| formula | symmetry | functional | result |
|---|---|---|---|
| Co3CuGe4La2 | P-4m2 | r2SCAN | average QTAIM atomic volume of La 20.5 Å3; average QTAIM atomic volume of Co 14.6 Å3; average QTAIM atomic volume of Cu 14.7 Å3; average QTAIM atomic volume of Ge 18.4 Å3 |
| Al7Au3Lu | R-3c | r2SCAN | average QTAIM atomic volume of Lu 15.5 Å3; average QTAIM atomic volume of Au 36.3 Å3; average QTAIM atomic volume of Al 9.9 Å3 |
| BiBr4Se2 | P-1 | r2SCAN+rVV10 | average QTAIM atomic volume of Bi 22.1 Å3; average QTAIM atomic volume of Se 27.5 Å3; average QTAIM atomic volume of Br 38.9 Å3 |
| Cl6H8N2Nb | Fm-3m | r2SCAN+rVV10 | average QTAIM atomic volume of N 15.0 Å3; average QTAIM atomic volume of H 2.9 Å3; average QTAIM atomic volume of Nb 11.9 Å3; average QTAIM atomic volume of Cl 29.1 Å3 |
| Cl6CuRe | C2/m | r2SCAN+rVV10 | average QTAIM atomic volume of Cu 10.7 Å3; average QTAIM atomic volume of Re 13.0 Å3; average QTAIM atomic volume of Cl 27.8 Å3 |
| Ag14AuPt | Amm2 | r2SCAN | average QTAIM atomic volume of Pt 19.6 Å3; average QTAIM atomic volume of Ag 16.8 Å3; average QTAIM atomic volume of Au 19.1 Å3 |
| B19′ CuZr martensite | - | r2SCAN | average QTAIM atomic volume of Zr 16.4 Å3; average QTAIM atomic volume of Cu 18.5 Å3 |
| Mg5TaIr6 | Immm | r2SCAN | average QTAIM atomic volume of Mg 4.8 Å3; average QTAIM atomic volume of Ta 11.8 Å3; average QTAIM atomic volume of Ir 23.9 Å3 |
| Bi2NaRb2Zn | Ibam | r2SCAN+rVV10 | average QTAIM atomic volume of Rb 33.1 Å3; average QTAIM atomic volume of Na 10.9 Å3; average QTAIM atomic volume of Zn 20.4 Å3; average QTAIM atomic volume of Bi 58.4 Å3 |
| FeMnV2 | Fm-3m | r2SCAN | average QTAIM atomic volume of V 11.4 Å3; average QTAIM atomic volume of Mn 14.9 Å3; average QTAIM atomic volume of Fe 15.2 Å3 |
| LaPt3Zn2 | P6/mmm | r2SCAN | average QTAIM atomic volume of La 21.1 Å3; average QTAIM atomic volume of Pt 21.1 Å3; average QTAIM atomic volume of Zn 11.7 Å3 |
| La2BiNiO6 | P21/c | r2SCAN+U | average QTAIM atomic volume of La 18.2 Å3; average QTAIM atomic volume of Bi 14.7 Å3; average QTAIM atomic volume of Ni 8.9 Å3; average QTAIM atomic volume of O 13.3 Å3 |
| Ba6P2SBr2 | C2/m | r2SCAN+rVV10 | average QTAIM atomic volume of Ba 33.5 Å3; average QTAIM atomic volume of P 43.3 Å3; average QTAIM atomic volume of S 37.9 Å3; average QTAIM atomic volume of Br 42.2 Å3 |
| C14H16N2O3 | P-1 | r2SCAN+rVV10 | average QTAIM atomic volume of C 9.2 Å3; average QTAIM atomic volume of H 6.3 Å3; average QTAIM atomic volume of O 15.1 Å3; average QTAIM atomic volume of N 12.8 Å3 |
| GaRh9W2 | P4/mmm | r2SCAN | average QTAIM atomic volume of W 12.9 Å3; average QTAIM atomic volume of Rh 14.5 Å3; average QTAIM atomic volume of Ga 11.4 Å3 |
| C11H11F2NO3 | P21 | r2SCAN+rVV10 | average QTAIM atomic volume of C 9.1 Å3; average QTAIM atomic volume of H 5.7 Å3; average QTAIM atomic volume of O 15.9 Å3; average QTAIM atomic volume of N 13.5 Å3; average QTAIM atomic volume of F 14.9 Å3 |